First-principles data

C10H8N2S2 in P21/c by LC-ωPBE => calculated energy gap 8.59 eV
Sn<sub>5</sub>Fe<sub>13</sub>Th<sub>4</sub> in P4/mbm by r2SCAN => calculated energy gap 0.00 eV
AcMnO2S in Cmcm by HSE06 => calculated energy gap 3.26 eV
Cd<sub>6</sub>BeSe<sub>5</sub>Te<sub>2</sub> in R3m by r2SCAN => calculated energy gap 0.39 eV